* Zr5Ru in P4/mmm: DFT (PBEsol) unit-cell volume 122.4 Å³, number of formula units Z 1, volume per atom 20.40 Å³
* Bi2MoO5 in P1: r²SCAN+rVV10 unit-cell volume 1217 Å³, number of atoms in the cell 80
* Ta2NbWRu2 in Cmmm: mBEEF unit-cell volume (12 atoms) 187.9 Å³
* HfGeS2 in R-3m: HISS unit-cell volume (hexagonal axes) 266.7 Å³, number of formula units Z 3, volume per atom 22.22 Å³
* α-CsCl in Pm-3m: revPBE unit-cell volume 75.61 Å³, number of atoms in the cell 2
* CsAgPO4 in Cmme: r2SCAN meta-GGA unit-cell volume (28 atoms) 490.6 Å³
* AgTlPo in Pnma: r²SCAN+rVV10 unit-cell volume (12 atoms) 352.0 Å³, volume per atom 29.33 Å³
* K3AuO2 in Ibam: DFT (PBEsol) unit-cell volume (24 atoms) 483.1 Å³, volume per atom 20.13 Å³